{"compound": "Ga10ON8", "space_group": "P3m1", "method": "r²SCAN", "cell volume (19 atoms) [Å³]": 229.3, "volume per atom [Å³]": 12.07}
{"compound": "monoclinic AsP3Te6", "space_group": "Pm", "method": "HSE06+D3(BJ)", "remark": "doubtful: the cells may differ in a second way, such as a distortion that only some of them made, so their differences needn't come from the stated change", "unit cell volume (10 atoms) [Å³]": 246.5, "volume per atom [Å³]": 24.65}
{"compound": "ZrSeS", "space_group": "P3m1", "method": "r2SCAN+rVV10", "unit cell volume (3 atoms) [Å³]": 72.69, "volume per atom [Å³]": 24.23}
{"compound": "monoclinic CdZn5S4Te2", "space_group": "Cm", "method": "r²SCAN", "volume of the unit cell [Å³]": 560.3, "number of formula units Z": 2}
{"compound": "hexagonal BaMgCd", "space_group": "P-6m2", "method": "PBEsol", "volume of the conventional unit cell [Å³]": 95.33, "number of formula units Z": 1}
{"compound": "monoclinic Bi2Se3", "space_group": "Cm", "method": "LDA", "cell volume [Å³]": 277.7, "number of atoms in the cell": 10}
{"compound": "rhombohedral Y2GeS", "space_group": "R-3m", "method": "r²SCAN", "unit cell volume (hexagonal axes, Z = 3) [Å³]": 283.6, "volume per atom [Å³]": 23.63}
{"compound": "ZrTi2VN4", "space_group": "R-3m", "method": "PBEsol", "cell volume V (hexagonal axes, Z = 3) [Å³]": 232.3}
{"compound": "ThCr2Si2-type BaRu2As2", "space_group": "I4/mmm", "method": "CHGNet 0.3.0 (machine-learned potential)", "unit cell volume [Å³]": 219.2, "number of atoms in the cell": 10, "volume per atom [Å³]": 21.92}
{"compound": "cubic Ho2Fe2O7", "space_group": "Fd-3m", "method": "r2SCAN+U", "unit cell volume [Å³]": 993.5, "number of atoms in the cell": 88, "volume per atom [Å³]": 11.29}
{"compound": "cubic Cs4Sn3PbBr12", "space_group": "Im-3m", "method": "PET-OMat-S+D3(BJ) (machine-learned potential)", "unit cell volume [Å³]": 1601, "number of formula units Z": 2}
{"compound": "tetragonal HfSn3O8", "space_group": "P-42m", "method": "vdW-DF", "volume of the conventional unit cell (12 atoms) [Å³]": 148.6, "volume per atom [Å³]": 12.38}
{"compound": "orthorhombic Cs2AcYTe4", "space_group": "Imm2", "method": "MACE-MPA-0 (machine-learned potential)", "volume of the unit cell (32 atoms) [Å³]": 1392, "volume per atom [Å³]": 43.50}
{"compound": "tetragonal AgMnTe2", "space_group": "P4/mmm", "method": "r2SCAN+rVV10", "conventional cell volume [Å³]": 97.08, "number of formula units Z": 1, "volume per atom [Å³]": 24.27}
{"compound": "tetragonal LaRhSiN", "space_group": "P4/nmm", "method": "PBEsol", "conventional cell volume (Z = 2) [Å³]": 128.7}
{"compound": "triclinic AsP3O4F4", "space_group": "P1", "method": "r2SCAN+D3(BJ)", "remark": "doubtful: it relaxed to a cell whose proportions differ from the given one's by over 8%", "unit cell volume (Z = 1) [Å³]": 191.1, "volume per atom [Å³]": 15.93}
{"compound": "monoclinic KScGa8", "space_group": "C2/m", "method": "PET-OMat-S (machine-learned potential)", "unit cell volume [Å³]": 413.0, "number of formula units Z": 2}
{"compound": "tetragonal Rh6Ir3Au", "space_group": "P4/mmm", "method": "r²SCAN", "volume of the conventional unit cell (10 atoms) [Å³]": 142.5}
{"compound": "hexagonal BN", "space_group": "P-6m2", "method": "PBEsol", "cell volume [Å³]": 11.59, "number of formula units Z": 1}
{"compound": "Ni2GeSi", "space_group": "P21/m", "method": "PBE", "unit cell volume (8 atoms) [Å³]": 105.0, "volume per atom [Å³]": 13.12}
{"compound": "trigonal MgCaNi2P2", "space_group": "P-3m1", "method": "HSE06", "unit-cell volume (Z = 1) [Å³]": 91.18}
{"compound": "hexagonal Sc3In", "space_group": "P63/mmc", "method": "HSE06+D3", "unit cell volume [Å³]": 174.7, "number of formula units Z": 2}
{"compound": "monoclinic Fe2OCl4", "space_group": "P2_1/m", "method": "r2SCAN+U+rVV10", "volume of the conventional unit cell [Å³]": 278.0, "number of formula units Z": 2}
{"compound": "orthorhombic BaSrMg2SeS3", "space_group": "Pmm2", "method": "PBEsol", "conventional cell volume [Å³]": 195.9, "number of atoms in the cell": 8, "volume per atom [Å³]": 24.48}
{"compound": "HfTiSnS6", "space_group": "Cm", "method": "r2SCAN+D3(BJ)", "cell volume (Z = 2) [Å³]": 389.2}
{"compound": "monoclinic V6O13", "space_group": "C2/m", "method": "r2SCAN0", "unit cell volume [Å³]": 427.5, "number of formula units Z": 2}
{"compound": "tetragonal CaCu8As4", "space_group": "I4/m", "method": "PBEsol", "cell volume (26 atoms) [Å³]": 393.0}
{"compound": "orthorhombic Al4Ta3NbO16", "space_group": "Immm", "method": "r²SCAN", "unit cell volume [Å³]": 495.6, "number of formula units Z": 2}
{"compound": "tetragonal Ga4AlAs5", "space_group": "I-4", "method": "SCAN", "volume of the unit cell (20 atoms) [Å³]": 456.4}
{"compound": "triclinic AgCd2TeO6", "space_group": "P1", "method": "r²SCAN", "cell volume (10 atoms) [Å³]": 130.6}
{"compound": "cubic CsKS", "space_group": "F-43m", "method": "LDA", "unit cell volume [Å³]": 437.6, "number of formula units Z": 4}
{"compound": "rhombohedral KGeBr3", "space_group": "R3c", "method": "r2SCAN+rVV10", "unit cell volume (hexagonal axes) [Å³]": 1015, "number of formula units Z": 6}